First-principles data

Within HSE06 hybrid DFT, Li2Ca(O2)2 in C2/m is found to have a theoretical direct gap Eg^dir of 4.99 eV.
Hg4CdS5 in P3m1 was studied in HSE06 hybrid DFT, where its theoretical direct gap Eg^dir equals 0.66 eV, its theoretical Eg^SOC equals 0.63 eV and its theoretical smallest direct gap including spin–orbit coupling (SOC) equals 0.63 eV.
monoclinic K₂Y₄Cu₄S₉ in C2/m was studied in HSE06 hybrid DFT, where its theoretical direct gap Eg^dir equals 2.02 eV and its theoretical Eg^SOC equals 1.82 eV.
Within HSE06 hybrid DFT, tetragonal CuPO₄ in I-4 is found to have a theoretical direct gap Eg^dir of 2.27 eV and a theoretical Eg^SOC of 1.77 eV.
C12H10N2O in Pc was studied in HSE06 hybrid DFT, where its theoretical direct gap Eg^dir equals 3.56 eV and its theoretical Eg^SOC equals 3.56 eV.
Within HSE06 hybrid DFT, tetragonal K₂PbSnTe₄ in I-42m is found to have a theoretical direct gap Eg^dir of 1.75 eV, a theoretical Eg^SOC of 0.68 eV and a theoretical smallest direct gap including spin–orbit coupling (SOC) of 1.52 eV.
monoclinic antimony selenide in P2₁/c was studied in HSE06 hybrid DFT, where its theoretical direct gap Eg^dir equals 1.62 eV, its theoretical Eg^SOC equals 1.41 eV and its theoretical smallest direct gap including spin–orbit coupling (SOC) equals 1.57 eV. Experimentally, Sb2Se3 (orthorhombic, Pnma) has a smallest direct gap of 1.17 eV (298 K) and a band gap of 1.2 eV.
Within HSE06 hybrid DFT, ZrNb6Cl18 in R-3 is found to have a theoretical direct gap Eg^dir of 1.32 eV and a theoretical Eg^SOC of 1.25 eV.
orthorhombic Rb₅Au₂OCl in Immm was studied in HSE06 hybrid DFT, where its theoretical direct gap Eg^dir equals 1.88 eV, its theoretical Eg^SOC equals 1.83 eV and its theoretical smallest direct gap including spin–orbit coupling (SOC) equals 1.83 eV.
rhombohedral KSmO₂ in R-3m was studied in HSE06 hybrid DFT (remark: 4f levels left out), where its theoretical direct gap Eg^dir equals 5.41 eV.
Within HSE06 hybrid DFT, monoclinic lithium zinc germanate in Pc is found to have a theoretical direct gap Eg^dir of 5.09 eV and a theoretical Eg^SOC of 5.09 eV.
Within HSE06 hybrid DFT, tetragonal Ag₂ScInSe₄ in I-4 is found to have a theoretical direct gap Eg^dir of 2.23 eV and a theoretical Eg^SOC of 2.15 eV.
trigonal CaAgCrCl₆ in P-31c was studied in r2SCAN+U, where its theoretical direct gap Eg^dir equals 2.07 eV.
Within HSE06 hybrid DFT, hexagonal LiTaO₂ in P6₃/mmc is found to have a theoretical direct gap Eg^dir of 2.72 eV, a density of 9.66 g/cc and a ΔE vs. competing phases of -30 meV atom⁻¹.
Within HSE06 hybrid DFT, monoclinic C₂H₆N₆O₂ in Cc is found to have a theoretical direct gap Eg^dir of 4.13 eV and a theoretical Eg^SOC of 4.09 eV.
matlockite-type europium oxychloride was studied in HSE06 hybrid DFT, where its theoretical direct gap Eg^dir equals 2.58 eV.